Calculated properties

| crystal | space group | theory | remark | result |
|---|---|---|---|---|
| Pb2SbVO6 | P4/mmm | PBEsol | another spin order may be lower | net magnetic moment 1.61 μB per formula unit |
| Cr2Te2ClI | Pmm2 | HSE06 | - | total magnetic moment 6.08 μB per formula unit |